Calculated properties

formula  symmetry  system  theory  remark  result
Rb2K2ZnSb2  #166  -  r2SCAN+rVV10  -  hole effective mass mh* in the (001) plane 2.3 m₀; effective mass of holes in the c direction 4.7 m₀
calcium zirconium borate (CaZr(BO3)2)  #148  holes  r2SCAN with spin–orbit coupling  -  maximum S²σ/τ at 300 K 20 ×10¹⁰ W/(m K² s); maximum S²σ/τ at 600 K 31 ×10¹⁰ W/(m K² s); maximum S²σ/τ at 900 K 32 ×10¹⁰ W/(m K² s)
TiPd2Cu2  #12  -  DFT (r2SCAN)  -  CIE 1976 lightness 79; CIE a* 0.00; CIELAB b* -1; C* (CIELAB color) 1
Hg3GeO4  #1  -  DFT (LDA)  -  effective mass of electrons 0.60 m₀
Sr5H(PO4)3  P63/m  -  DFT (r2SCAN)  -  cell volume per atom 14.2 Å^3/atom
Y6ZnSi2S14  #143  -  DFT (r2SCAN)  -  number of 4d electrons per yttrium atom in filled states 1.7; number of 3d electrons per zinc atom in filled states 10; DOS-weighted average of E − E_VBM over occupied Zn 3d states -6.05 eV; number of 3p electrons per silicon atom in filled states 2.2; number of 3p electrons per sulfur atom in filled states 4.8; DOS-weighted average of E − E_VBM over occupied S 3p states -2.22 eV
La6CoRh2Pd  R3  -  DFT (r2SCAN)  -  average net Bader charge per La atom 1.07 e; average net Bader charge per Co atom -1.50 e; average net Bader charge per Rh atom -1.72 e; average net Bader charge per Pd atom -1.49 e
C12H18N6O  #15  -  r2SCAN+rVV10  -  mean Bader atomic volume of carbon 9.2 Å^3; mean Bader atomic volume of hydrogen 5.7 Å^3; mean Bader atomic volume of oxygen 18.2 Å^3; mean Bader atomic volume of nitrogen 13.7 Å^3
ZrAuSn2  P4/nmm  -  DFT (r2SCAN)  metallic, and in good metals electrons carry most of the heat  ratio of bulk modulus to shear modulus 2.36; speed of longitudinal sound waves 3.98 km s⁻¹; S-wave velocity VS 2.07 km s⁻¹; average elastic wave velocity vm 2.32 km s⁻¹; θD 248 K; amorphous limit of the lattice thermal conductivity 0.58 W m-1 K-1
RbYGeSe3  P21/m  -  r2SCAN+rVV10  -  average net Bader charge per Rb atom 0.81 e; average net Bader charge per Y atom 1.95 e; average net Bader charge per Ge atom 0.57 e; average net Bader charge per Se atom -1.11 e
CaLaCuAg  #216  -  DFT (r2SCAN)  -  shortest Ca–Cu distance 3.18 Å; shortest La–Ag distance 3.18 Å; shortest La–Cu distance 3.18 Å
Ni7Ge2Si  #139  -  PET-OMat-S (machine-learned potential)  -  shear modulus (VRH average) 63.62 GPa; Young's modulus E in the Hill approximation 169.6 GPa; elastic modulus C11 222.7 GPa; elastic modulus C12 132.0 GPa; elastic modulus C13 150.9 GPa; elastic modulus C33 212.8 GPa
HoPt4In  #216  -  DFT (r2SCAN)  -  PDOS(EF) of holmium 5d orbitals per eV per atom of Ho 0.32; PDOS(EF) of platinum 5d orbitals per eV per atom of Pt 0.46; PDOS(EF) of indium 5s orbitals per eV per atom of In 0.058; PDOS(EF) of indium 5p orbitals per eV per atom of In 0.62
β-silicon nitride  -  vacancy-O pair (V_{Si}–O_{i})  hybrid DFT (HSE06)  v_Si–O_i(+2) can rearrange into a lower defect; v_Si–O_i can rearrange into a lower defect  metastable (+/2+) double donor level above the valence band 1.60 eV; metastable (+/2+) double donor level below the conduction band 4.18 eV
Ca2PtIn8  #123  -  DFT (r2SCAN)  -  cell volume per atom 24.4 Å^3/atom
Sc4PCl6  #55  -  r2SCAN+rVV10  -  cell volume per atom 24.5 Å^3/atom